Calculated properties

Q: What does r2SCAN give for Ge2C (P42/ncm, No. 138)?
A: The magnetic moment per atom is 0.00 μB per atom.

Q: What does r2SCAN give for Ni7PdPt4 (P-1, No. 2)?
A: The magnetic moment per atom is 0.64 μB per atom.

Task: estimate the r2SCAN result for Ti5Pt (Cmmm, No. 65).
Answer: magnetic moment per atom 0.00 μB per atom

Q: What does LDA give for VPdAs (P-62m)?
A: The magnetic moment per atom is 0.00 μB per atom.

Task: estimate the r2SCAN result for Y7Zn2H10 (I4/mmm, No. 139).
Answer: magnetic moment per atom 0.00 μB per atom

Q: What does r²SCAN+rVV10 give for Bi3AsTe6 (Pm, No. 6)?
A: The magnetic moment per atom is 0.00 μB per atom.

Q: What does r2SCAN give for TiVPtZn (F-43m, No. 216)?
A: The magnetic moment per atom is 0.75 μB per atom.

Q: What does TASK give for Cr2Ru3Ir3 (Fmmm, No. 69) (remark: doubtful)?
A: The magnetic moment per atom is 0.29 μB per atom.

Q: What does r²SCAN+U+rVV10 give for CsAg2CrCl8 (P-1)?
A: The magnetic moment per atom is 0.00 μB per atom.

Q: What does r²SCAN+rVV10 give for PaHfSe4 (C2/m, No. 12)?
A: The magnetic moment per atom is 0.00 μB per atom.

Task: estimate the r²SCAN+rVV10 result for CaEuPBr (R3m, No. 160).
Answer: magnetic moment per atom 1.75 μB per atom

Task: estimate the r2SCAN result for NaFe2BiO6 (R3, No. 146) (magnetic moments reversed on every other (0001) plane).
Answer: magnetic moment per atom 0.20 μB per atom

Q: What does r²SCAN+U give for CaCuMg14O16 (Pmmm)?
A: The magnetic moment per atom is 0.00 μB per atom.

Task: estimate the WC result for MnAu3 (Pm-3m, No. 221) (remark: not the ground state).
Answer: magnetic moment per atom 1.09 μB per atom

Q: What does LDA give for RuPtPdCu (F-43m, No. 216) (same cell size and shape as FePtPdCu)?
A: The magnetic moment per atom is 0.32 μB per atom.

Task: estimate the r2SCAN result for Ba4MgAg (P4/mmm, No. 123).
Answer: magnetic moment per atom 0.14 μB per atom